{"compound": "TbPtSb", "space_group": "F-43m", "system": "C on Sb's site, in the growth that favours it most", "method": "r2SCAN with HSE06 band edges", "defect formation energy at mid-gap [eV]": 4.65}
{"compound": "ordered WSe0.5S1.5", "space_group": "Pm", "system": "V_W defect, site 1b at 0.49 0.5 1.0, in the growth that favours it most", "method": "r2SCAN+rVV10 with HSE06 band edges", "remark": "further charges may be stable", "defect formation energy at mid-gap [eV]": 4.03}
{"compound": "BaGe2O5", "space_group": "Cmce", "system": "N on O's site, site 8f at 0 0.17 0.4, in the growth that favours it most", "method": "r2SCAN with HSE06 band edges", "defect formation energy at mid-gap [eV]": 2.80}
{"compound": "ordered Mg0.75Zn0.25O", "space_group": "Pm-3m", "system": "Li_Mg defect, in the growth that favours it most", "method": "r2SCAN with HSE06 band edges", "defect formation energy at mid-gap [eV]": -0.62}
{"compound": "calcium magnesium pyrophosphate", "space_group": "P-1", "system": "F_O defect, site 2i at 0.37 0.1 0.66, in the growth that favours it most", "method": "r2SCAN with HSE06 band edges", "defect formation energy at mid-gap [eV]": 1.06}
{"compound": "leiteite (zinc metaarsenite)", "system": "Se_As defect, site 4e at 0.49 0.72 0.91, in the growth that favours it most", "method": "r2SCAN+rVV10 with HSE06 band edges", "remark": "further charges may be stable", "defect formation energy at mid-gap [eV]": 1.92}
{"compound": "monoclinic AlNbO4", "space_group": "C2/m", "system": "Si on Al's site, in the growth that favours it most", "method": "r2SCAN with HSE06 band edges", "remark": "further charges may be stable", "defect formation energy at mid-gap [eV]": -0.11}
{"compound": "rhombohedral lanthanum oxyfluoride", "space_group": "R-3m", "system": "N_O defect, in the growth that favours it most", "method": "r2SCAN with HSE06 band edges", "defect formation energy at mid-gap [eV]": 1.06}
{"compound": "Al2 C1 S1", "space_group": "I-42d", "system": "C_Al defect, in the growth that favours it most", "method": "r2SCAN with HSE06 band edges", "remark": "further charges may be stable", "defect formation energy at mid-gap [eV]": 3.01}
{"compound": "Ba3 O18 P4 V2", "space_group": "P-1", "system": "N_O defect, site 2i at 0.05 0.48 0.13, in equilibrium with the phases into which the crystal would decompose", "method": "r2SCAN with HSE06 band edges", "defect formation energy at mid-gap [eV]": 4.21}
{"compound": "Cu2Ga2Se3S", "space_group": "C2", "system": "Si on Ga's site, in the growth that favours it most", "method": "r2SCAN with HSE06 band edges", "defect formation energy at mid-gap [eV]": 0.72}
{"compound": "tin(II) monofluorophosphate", "space_group": "P21/c", "system": "Pr_Sn defect, in the growth that favours it most", "method": "r2SCAN+rVV10 with HSE06 band edges", "defect formation energy at mid-gap [eV]": 2.07}
{"compound": "Ag1 Al1 S1 Se1", "space_group": "Cc", "system": "V_S defect, in the growth that favours it most", "method": "r2SCAN with HSE06 band edges", "defect formation energy at mid-gap [eV]": 2.00}
{"compound": "Ag2GeS3", "space_group": "Cmc21", "system": "Al on Ge's site, in the growth that favours it most", "method": "r2SCAN with HSE06 band edges", "defect formation energy at mid-gap [eV]": 0.36}
{"compound": "F8 Sc2 Sr1", "space_group": "C2/m", "system": "Sc_Sr defect, in the growth that favours it most", "method": "r2SCAN with HSE06 band edges", "remark": "further charges may be stable", "defect formation energy at mid-gap [eV]": -1.17}
{"compound": "Cu1 Hg2 In1 S4", "space_group": "Pmn21", "system": "Sn_In defect, in the growth that favours it most", "method": "r2SCAN with HSE06 band edges", "defect formation energy at mid-gap [eV]": -0.10}
{"compound": "Y2TeSe2", "space_group": "Immm", "system": "F on Se's site, in the growth that favours it most", "method": "r2SCAN+rVV10 with HSE06 band edges", "defect formation energy at mid-gap [eV]": 0.78}
{"compound": "CaMg2N2", "space_group": "P-3m1", "system": "Mg on Ca's site, in the growth that favours it most", "method": "r2SCAN with HSE06 band edges", "defect formation energy at mid-gap [eV]": 0.95}
{"compound": "As2 Ge1 K2", "space_group": "Ibam", "system": "Ba_K defect, in the growth that favours it most", "method": "r2SCAN+rVV10 with HSE06 band edges", "defect formation energy at mid-gap [eV]": 0.59}
{"compound": "Cd2 Hg1 Se3", "space_group": "Cc", "system": "V_Cd defect, site 4a at 0.0 0.25 0.5, in the growth that favours it most", "method": "r2SCAN+rVV10 with HSE06 band edges", "remark": "further charges may be stable", "defect formation energy at mid-gap [eV]": 1.71}
{"compound": "Sb1 Sc1 Te3", "space_group": "Pnma", "system": "V_Te defect, site 4c at 0.29 0.25 0.21, in the growth that favours it most", "method": "r2SCAN+rVV10 with HSE06 band edges", "remark": "further charges may be stable", "defect formation energy at mid-gap [eV]": 1.49}
{"compound": "Ag1 Cu1 Sn1 Te4 Zn1", "space_group": "I-4", "system": "H_i defect, in the growth that favours it most", "method": "r2SCAN+rVV10 with HSE06 band edges", "defect formation energy at mid-gap [eV]": 1.64}
{"compound": "Cu2 Ga2 S3 Se1", "space_group": "C2", "system": "Mg_Ga defect, in the growth that favours it most", "method": "r2SCAN with HSE06 band edges", "defect formation energy at mid-gap [eV]": 0.10}
{"compound": "Tl3Cu3Ta2S8", "space_group": "C2", "system": "N on S's site, site 4c at 0.17 1.0 0.93, in the growth that favours it most", "method": "r2SCAN+rVV10 with HSE06 band edges", "remark": "further charges may be stable", "defect formation energy at mid-gap [eV]": 1.89}
{"compound": "Al2 Mg1 O6 Ti1", "space_group": "R3", "system": "H_i defect, in the growth that favours it most", "method": "r2SCAN with HSE06 band edges", "defect formation energy at mid-gap [eV]": 0.85}
{"compound": "Cd4 O1 S3", "space_group": "Pmn21", "system": "N_S defect, site 4b at 0.25 0.33 0.11, in the growth that favours it most", "method": "r2SCAN with HSE06 band edges", "defect formation energy at mid-gap [eV]": 3.34}
{"compound": "Suzuki-type Na6CdCl8", "system": "V_Cd defect, in the growth that favours it most", "method": "r2SCAN with HSE06 band edges", "defect formation energy at mid-gap [eV]": 2.02}
{"compound": "Mg3Se2S", "space_group": "Cc", "system": "S on Se's site, site 4a at 0.38 0.25 0.63, in the growth that favours it most", "method": "r2SCAN+rVV10 with HSE06 band edges", "defect formation energy at mid-gap [eV]": 0.10}
{"compound": "Ca1 O7 P2 Pd1", "space_group": "Imma", "system": "V_Ca defect, in the growth that favours it most", "method": "r2SCAN with HSE06 band edges", "remark": "further charges may be stable", "defect formation energy at mid-gap [eV]": 0.85}
{"compound": "PtIn6Ge2O9", "space_group": "Fm-3m", "system": "In on Pt's site, in the growth that favours it most", "method": "r2SCAN with HSE06 band edges", "defect formation energy at mid-gap [eV]": 2.60}
{"compound": "2H-molybdenum ditelluride", "space_group": "P63/mmc", "system": "Co_Mo defect, in the growth that favours it most", "method": "r2SCAN+rVV10 with HSE06 band edges", "defect formation energy at mid-gap [eV]": 1.79}
{"compound": "hafnium triselenide", "space_group": "P21/m", "system": "H_i defect, in the growth that favours it most", "method": "r2SCAN+rVV10 with HSE06 band edges", "defect formation energy at mid-gap [eV]": 1.70}